Calculated properties

With HSE06, we obtain for MgHgZn2S4 in Cm, #8 a volume of the unit cell of 352.9 Å³ and a number of formula units Z of 2.
With PBE, we obtain for CsNbN2 in Fd-3m, #227 a volume of the unit cell of 715.8 Å³ and a number of formula units Z of 8.
With MACE-MPA-0 (machine-learned potential), we obtain for GaAl2B3As6 in P3m1, #156 a volume of the unit cell (Z = 1) of 222.9 Å³.
With PET-OMat-S (machine-learned potential), we obtain for YLaAgCu in F-43m, #216 a volume of the unit cell (16 atoms) of 393.2 Å³.
With r2SCAN, we obtain for Mg2ZnS3 in Cc, #9 a volume of the unit cell of 517.2 Å³, a number of atoms in the cell of 24 and a volume per atom of 21.55 Å³.
With r2SCAN, we obtain for Rh3In4Ge3 in R-3m a volume of the unit cell (hexagonal axes) of 1130 Å³ and a number of formula units Z of 6.
Calculations on InAl2P3 in P3m1, #156 with GFN1-xTB (tight binding) yield a volume of the unit cell of 138.7 Å³ and a number of atoms in the cell of 6.
Calculations on Ti2RhZn in Fm-3m, #225 with PBEsol yield a volume of the unit cell (Z = 4) of 236.2 Å³ and a volume per atom of 14.76 Å³.